Simulation summary

When hexagonal SrMgPF (P63mc) is calculated with DFT-r2SCAN, the formation energy is -2.3 eV per atom.
When hexagonal Zr3Ir2RhAl3 (P-62m) is calculated with PET-MAD-S 1.6 (machine-learned potential), the formation energy is -1.0 eV per atom.
When LiScCl4 (P2/m) is calculated with r²SCAN+D3(BJ), the formation energy is -2.4 eV per atom.
When monoclinic Pb2Nb2O3(SeO3)4 (C2/c) is calculated with revTPSS, the formation energy is -1.4 eV per atom.
We ran r²SCAN+rVV10 on Ca3TeSe2 (Immm) and found that its formation energy is -2.2 eV per atom.
We ran DFT-r2SCAN on hexagonal MnCo3Ni3B3 (P63mc) and found that its formation energy is -0.2 eV per atom.
We ran DFT-r2SCAN on orthorhombic Ca2Pt2Ge (Fdd2) and found that its formation energy is -1.0 eV per atom.
We ran DFT-r2SCAN on Ga4NP2As (Pmm2) and found that its formation energy is -0.4 eV per atom.
When orthorhombic Y4AlGaSn4 (Pmmm) (1 + 1 superlattice) is calculated with DFT-PBEsol, the formation energy is -0.7 eV per atom.
We ran DFT-HSE06 on hexagonal TaAuZn4 (P6/mmm) (remark: doubtful: it includes the strain energy of another functional's geometry) and found that its formation energy is 0.0 eV per atom.
When Bi2Te3 (R-3m) is measured, the formation enthalpy is -78.24 kJ/mol (298 K). When rhombohedral Bi2Te3 (R-3m) is calculated with DFT-PBE, the formation energy is -0.2 eV per atom.
We ran DFT-r2SCAN on K3Rb3H4F2 (C2) and found that its formation energy is -1.1 eV per atom.
When tetragonal Ba2RuZnN (P4/mmm) is calculated with MS0, the formation energy is -0.2 eV per atom.
When C8H6ClN3O (P-1) is calculated with r²SCAN+rVV10, the formation energy is -0.1 eV per atom.
When orthorhombic Ca2Y3Ni10Al2 (Imm2) is calculated with DFT-r2SCAN, the formation energy is -0.3 eV per atom.
When tetragonal Pd2NbAl (P4/mmm) is calculated with DFT-r2SCAN, the formation energy is -0.6 eV per atom.
We ran DFT-r2SCAN on orthorhombic UNiGe (Pnma) and found that its formation energy is -0.5 eV per atom.
When ZrRuNiIn (F-43m) is calculated with DFT-r2SCAN, the formation energy is -0.4 eV per atom.
When trigonal RbEu2Cl6 (P-31m) is calculated with r²SCAN+rVV10, the formation energy is -2.6 eV per atom.
We ran WC on tetragonal Mo2PtNi (I4/mmm) and found that its formation energy is -0.2 eV per atom.
We ran DFT-r2SCAN on Rb2CeAc2O6 (C2/m) and found that its formation energy is -3.0 eV per atom.
We ran r²SCAN+D3(BJ)-ATM on Fr2Na3Cl5 (C2/m) (remark: doubtful: it includes the strain energy of another functional's geometry) and found that its formation energy is -2.1 eV per atom.
When orthorhombic CaAsF (Cmcm) is calculated with DFT-HSE06 (remark: doubtful: it includes the strain energy of another functional's geometry), the formation energy is -2.3 eV per atom.
When monoclinic Ca5Mg6 (C2/m) is calculated with DFT-r2SCAN, the formation energy is 0.0 eV per atom.